{"compound": "In2Ga2P2SbAs", "space_group": "P2", "method": "MACE-MPA-0 (machine-learned potential)", "unit cell volume [Å³]": 212.6, "number of atoms in the cell": 8}
{"compound": "CaTaNO2", "space_group": "P4mm", "method": "HISS+SOC", "unit cell volume [Å³]": 65.60, "number of atoms in the cell": 5, "volume per atom [Å³]": 13.12}
{"compound": "MgIr2Al", "space_group": "P4/mmm", "method": "r²SCAN", "unit cell volume [Å³]": 56.04, "number of formula units Z": 1, "volume per atom [Å³]": 14.01}
{"compound": "ordered Cd0.375Hg0.625Te", "space_group": "R3m", "method": "r²SCAN", "unit cell volume (hexagonal axes, 48 atoms) [Å³]": 1702}
{"compound": "cobalt palladium nickel boride CoPdNi4B2", "space_group": "Pm", "method": "SevenNet-l3i5 (machine-learned potential)", "unit cell volume (8 atoms) [Å³]": 79.35, "volume per atom [Å³]": 9.919}
{"compound": "palladium platinum germanide PdPt3Ge4", "space_group": "Pm", "method": "GGA-PBE", "unit cell volume (Z = 1) [Å³]": 134.3}
{"compound": "Mn2Cr6Co", "space_group": "Immm", "method": "GGA-PBEsol", "unit cell volume [Å³]": 197.1, "number of formula units Z": 2, "volume per atom [Å³]": 10.95}
{"compound": "intermetallic Ti6IrCu", "space_group": "P4/mmm", "method": "r²SCAN", "unit cell volume (Z = 1) [Å³]": 126.7}
{"compound": "Ti2Ni4Pd5Zn", "space_group": "P4/mmm", "method": "r²SCAN", "unit cell volume [Å³]": 158.4, "number of formula units Z": 1, "volume per atom [Å³]": 13.20}
{"compound": "beryllium cadmium oxide Be3CdO4", "space_group": "Amm2", "method": "GGA-PBE", "unit cell volume (Z = 2) [Å³]": 154.6}
{"compound": "cubic cadmium monosulfide", "space_group": "F-43m", "method": "PBEsol+D3", "unit cell volume [Å³]": 194.1, "number of atoms in the cell": 8}
{"compound": "intermetallic YTiZr2", "space_group": "P3m1", "method": "GGA-PBE", "unit cell volume (Z = 3) [Å³]": 284.7, "volume per atom [Å³]": 23.72}
{"compound": "intermetallic MoCo5PtAl", "space_group": "Amm2", "method": "MACE-MPA-0 (machine-learned potential)", "unit cell volume [Å³]": 195.5, "number of formula units Z": 2}
{"compound": "cesium cadmium tin selenide Cs2CdSn3Se8", "space_group": "P2_12_12_1", "method": "revPBE", "remark": "it relaxed far from the starting structure", "unit cell volume [Å³]": 2425, "number of formula units Z": 4}
{"compound": "LaNiZnSi", "space_group": "Cmmm", "method": "MACE-MPA-0 (machine-learned potential)", "unit cell volume (16 atoms) [Å³]": 305.7}
{"compound": "quadruple perovskite DyCu3Fe4O12", "space_group": "Im-3", "method": "r2SCAN+U", "unit cell volume (Z = 2) [Å³]": 398.8, "volume per atom [Å³]": 9.970}